DFT results

Calculations on Mg on Hf's site next to Ti on Hf's site in HfO2 (space group Pca21) with HSE06 (remark: the host may rearrange around Mg_Hf–Ti_Hf(0)) yield a metastable acceptor ionization energy (0/-1) of 1.91 eV and a metastable charge-state transition level (0/-1) under the CBM of 4.17 eV.